inverse Heusler Fe2CoAl by r2SCAN with spin–orbit coupling => Co orbital moment for magnetization along the a axis 0.069 Bohr magnetons, Al orbital moment for magnetization along the a axis 0.002 Bohr magnetons
orthorhombic AuSn4(001)/orthorhombic Ca2SnO4(010) interface by r2SCAN+rVV10 => shortest film–substrate distance 2.08 Å, interface dipole barrier -0.62 eV
YSc5Al4 [P4/mmm] by LDA (remark: doubtful: the average over energy may be far from the value at the Fermi level itself, and can even change the other way) => density of states N(E) averaged over approximately EF ± 0.2 eV 0.751 states/eV per atom
Ba3SnNb2O9 [P-3m1] by r2SCAN => mh (∥ ab) 0.60 m0, hole effective mass along the c axis 0.57 m0
TiSiC2 [R3m], +0.5% [0001] uniaxial strain by r2SCAN => mean atomic volume 11.8 Å3/atom
Zr2MoRu [Fm-3m] by PET-OMAD-S (machine-learned potential) => formation energy -0.26 eV atom⁻¹
Ag2CdSnS4 [Pm], n-type conduction by HSE06 with spin–orbit coupling => largest ratio of power factor to scattering time at 300 K 1.5 ×10¹⁰ W/(m K² s), largest ratio of power factor to scattering time at 600 K 6.0 ×10¹⁰ W/(m K² s), largest ratio of power factor to scattering time at 900 K 12 ×10¹⁰ W/(m K² s)
Rh3PtBi4 [P2/m] by r2SCAN => elastic stiffness constant C46 -0.8 GPa
La3Al [Pm-3m] by PET-MAD-S 1.6 (machine-learned potential) => formation energy -0.22 eV atom⁻¹
NaYRuH6 [F-43m] by r2SCAN => elastic stiffness constant C11 139 GPa, elastic stiffness constant C12 37.3 GPa, elastic stiffness constant C44 47.0 GPa
Ti2Rh5Sn [Pbam] by r2SCAN => mean atoms-in-molecules (AIM) basin volume for Ti 9.2 Å³, mean atoms-in-molecules (AIM) basin volume for Rh 16.8 Å³, mean atoms-in-molecules (AIM) basin volume for Sn 15.8 Å³
UNp2Pu3N6 [C2/m] by r2SCAN => DOS at the Fermi level (SOC included) 0.59 per eV per atom
NiPtO4 [Cmmm] by r2SCAN+U (remark: may be too low, without LO-TO splitting) => high-frequency edge of the phonon DOS 744 cm⁻¹
Cs2LiCeI6 [Fm-3m] by HSE06 => theoretical VBM–CBM gap 4.04 eV
cubic FeCo(110)/cubic Li2S(110) interface by r2SCAN+rVV10 => shortest film–substrate distance 2.52 Å, interface dipole barrier 2.08 eV
Zr2CO [R-3m], +1% [0001] uniaxial strain by r2SCAN+SOC => (ρλ)_ab 9.687 10⁻¹⁶ Ω m², ρλ product along [001] 30.00 10⁻¹⁶ Ω m², E_strained − E_unstrained 1.022 meV atom⁻¹, uniaxial stress σ (positive in tension) 2.591 GPa
Mg2ZnBN3 [P6_3/mmc] by HSE12 => theoretical widest band gap in the vicinity of the Fermi level 2.448 eV, theoretical HOMO-LUMO gap 2.448 eV
InAsTe3 [R3m] by HSE06 => theoretical VBM–CBM gap 0.99 eV
Ca3Pd2 [R-3], (11-26) face, terminated by Ca3Pd over Ca3Pd4 by r2SCAN => surface formation energy 0.77 J/m2
ordered In0.75Ga0.25P [P-43m] by r2SCAN => ΔE_hull 19 meV atom⁻¹, cohesive energy of the solid 3.34 eV atom⁻¹, volumetric mass density 4.60 g/cm^3
stannite CFTS, at a temperature of 300 K by r2SCAN => cubic anharmonic force as a percentage of the harmonic force at classical thermal displacements 22, percentage of the inverse lifetime of heat-carrying phonons due to four-phonon collisions 17, off-diagonal contribution to lattice thermal conductivity in percent 2
Rh3ZnGa2 [P4/mmm] by r2SCAN (remark: without LO-TO splitting) => highest optical phonon frequency at Γ 250 cm⁻¹
tungsten(VI) oxide (WO3) [Pbcm] by r2SCAN => electron effective mass along c 0.23 m0, effective mass of electrons along the crystallographic b axis 0.33 m0, electron mass parallel to the a-axis 23 m0 [expt.: WO3 (P21/c): electron mass 0.9 m_e (298 K, approximate value)]
CsCuMnSe3 [P21/m] by r2SCAN+rVV10 => magnetic moment 0.52 μB/atom
TiNbGa2 [Amm2] by r2SCAN => plasma frequency 3.88 eV, rms Fermi velocity ⟨v_F²⟩^(1/2) 4.03 ×10⁵ m/s, interconnect figure of merit ρλ 13.7 ×10⁻¹⁶ Ω m², minimum plasma frequency 3.70 eV, maximum plasma frequency 4.19 eV, resistivity scaling figure of merit ρλ for the best axis 12.0 ×10⁻¹⁶ Ω m²
Zn3Mo2O9 [P2_1/m], (1 0 0) face, terminated by O over Mo, from the bulk band edges by HSE06 => conduction band minimum below the vacuum level 4.20 eV
Y2RhPt [Amm2] by r2SCAN => mean atomic volume 21.6 Å3/atom
LiBa3TcO6 [C2/c] by r2SCAN => Tc–O nearest-neighbor distance 1.95 Å, Li–O nearest-neighbor distance 2.16 Å, Ba–O nearest-neighbor distance 2.62 Å
LiPuHfS4 [Imma] by r2SCAN => magnetic moment 0.71 μB/atom
monoclinic iron(III) niobate [P2/c], at a temperature of 300 K by r2SCAN+U => median heat-carrier MFP 27 nm, median heat-carrier speed 3.4 km/s, median phonon lifetime (heat-carrying modes) 6.8 ps
ScCrPd14 [P4/mmm] by r2SCAN => formation energy -0.26 eV atom⁻¹
Rb2ZrW3O12 [R-3m] by r2SCAN => mean atomic volume 15.7 Å3/atom